{"formula": "SiSSe", "sg": "I-4m2, #119", "xc": "RPA@r²SCAN", "total-energy difference E − E(ordered Pmm2) [meV atom⁻¹]": -2.066}